DFT results

* Tl3In2O5(OH)5(001) surface in Pm: r2SCAN+rVV10 (remark: may be polar) surface energy 1.0 J/m²
* ordered In0.4Al0.6N in R-3m: HSE06 calculated smallest direct gap 3.623 eV